## Zr-Co-Ga compound Zr3CoGa5 in P-62m
DFT (r2SCAN) results
elastic stiffness constant C11: 222 GPa
elastic stiffness constant C12: 76.2 GPa
elastic stiffness constant C13: 92.4 GPa
elastic stiffness constant C33: 225 GPa
elastic stiffness constant C44: 119 GPa

## cesium potassium selenide (Cs3KSe4) in Immm
r2SCAN+rVV10 results
hole mass along the b-axis: 1.8 m₀
hole effective mass along the c axis: 3.1 m₀
hole effective mass along [100]: 5.2 m₀

## lead titanium oxide (Pb4TiO6) in Cc
DFT (r2SCAN) results
remark: signs depend on the cell's orientation
electro-optical coefficient r53: -0.53 pm/V
electro-optical coefficient r42: -0.25 pm/V
electro-optical coefficient r51: 0.24 pm/V
electro-optical coefficient r21: -0.04 pm/V

## potassium sodium europium chloride (K2NaEuCl6) in R-3m
r2SCAN+rVV10 shifted to the HSE06 gap results
refractive index n (λ → ∞): 1.61
high-frequency dielectric constant: 2.59
optical constant n at 589 nm: 1.65
birefringence Δn at long wavelengths: 0.003
Δn at 589 nm: 0.011
E_onset (direct absorption, α = 1/μm): 2.69 eV